Calculated properties

[r2SCAN+rVV10] CaB2C2 (I4/mcm): total magnetic moment per formula unit = 0.00 μB
[r2SCAN+rVV10] Sn3O4 (Pbcn, #60): total magnetic moment per formula unit = 0.00 μB
[r2SCAN meta-GGA] TiNbMn4 (F-43m) (remark: doubtful; another spin order may be lower): total magnetic moment per formula unit = 5.39 μB
[LDA (VWN)] NbMoPt6 (P4/mmm, #123): total magnetic moment per formula unit = 1.3 μB
[r2SCAN meta-GGA] BaAlSi (P-6m2, #187): total magnetic moment per formula unit = 0.00 μB
[r2SCAN meta-GGA] Ca3V2O8 (I4_122, #98): total magnetic moment per formula unit = 0.00 μB
[r2SCAN meta-GGA] CoFe5 (Amm2) (remark: doubtful: it relaxed to a cell whose proportions differ from the given one's by over 8%; another spin order may be lower): total magnetic moment per formula unit = 15.72 μB
[r2SCAN meta-GGA] ScZrZn (Cmcm, #63): total magnetic moment per formula unit = 0.00 μB
[r2SCAN meta-GGA] NbVFe2 (P4/mmm, #123) (remark: doubtful): total magnetic moment per formula unit = 1.73 μB
[r2SCAN meta-GGA] Ru4Co3Au2 (Fmm2, #42) (remark: not the ground state): total magnetic moment per formula unit = 7.19 μB
[DFT-LDA] CrTaNbC3 (P3m1, #156) (remark: another spin order may be lower): total magnetic moment per formula unit = 1.29 μB
[AM05] Fe2RuAl3 (P4/mmm, #123) (remark: other calculations of this phase find no net moment): total magnetic moment per formula unit = 1.64 μB
[r2SCAN meta-GGA] NaBeAsO4 (Pc): total magnetic moment per formula unit = 0.00 μB
[r2SCAN+U] Ni15CrSi8O32 (C2/m): total magnetic moment per formula unit = 2.00 μB
[r2SCAN meta-GGA] Pd4Au4In (I4/mmm, #139): total magnetic moment per formula unit = 0.00 μB
[DFT (PBEsol)] Ti2Rh2Co2ZnAl (P4mm, #99) (remark: another spin order may be lower): total magnetic moment per formula unit = 0.79 μB
[DFT (PBE)] PdPt3 (I4/mmm, #139): total magnetic moment per formula unit = 0.00 μB
[r2SCAN meta-GGA] scheelite-type CaZnF4: total magnetic moment per formula unit = 0.00 μB
[LDA (VWN)] MoRhCo2 (P3m1, #156) (remark: another spin order may be lower): total magnetic moment per formula unit = 2.40 μB
[r2SCAN meta-GGA] Cd2BeTe3 (Cmc2_1, #36): total magnetic moment per formula unit = 0.00 μB
[DFT (PBE)] NaPF6 (R-3, #148): total magnetic moment per formula unit = 0.00 μB
[r2SCANh] Li3BN2 (P21/c): total magnetic moment per formula unit = 0.00 μB
[HSE06 hybrid DFT] Na3TlPd10Se12 (Amm2): total magnetic moment per formula unit = 0.00 μB
[r2SCAN meta-GGA] Rb2CdGeSe4 (I-42m, #121): total magnetic moment per formula unit = 0.00 μB
[r2SCAN meta-GGA] Y2Fe2C2H (Pmmm, #47): total magnetic moment per formula unit = 0.00 μB
[r2SCAN meta-GGA] ZrSiS (R-3m): total magnetic moment per formula unit = 0.00 μB
[HISS] Ba2FeTaO6 (Fm-3m, #225) (remark: not the ground state): total magnetic moment per formula unit = 5.0 μB
[r2SCANh] SrCa7Ge16O40 (Cm, #8): total magnetic moment per formula unit = 0.00 μB
[r2SCAN+U] RaYCuFeO5 (P4mm, #99): total magnetic moment per formula unit = 0.00 μB
[r2SCAN+U] Ca16Mo15SiO48 (P-1): total magnetic moment per formula unit = 2.00 μB
[r2SCAN+rVV10] Sc2MnAlBi (P2/m) (remark: the magnetic order is undecided): total magnetic moment per formula unit = 3.27 μB
[HSE06 hybrid DFT] Li2FeCoO4 (I-4m2, #119) (remark: other calculations of this phase find no net moment): total magnetic moment per formula unit = 5.00 μB